DFT results

Ti2SiGeO8 (I-4m2, tetragonal) / DFT (PBEsol) / real part of the complex refractive index at 193 nm: 1.723 / optical constant k at λ = 193 nm: 1.436 / zero-frequency electronic refractive index (directional average): 2.440 / birefringence n_∥ − n_⊥ relative to the optic axis: 0.016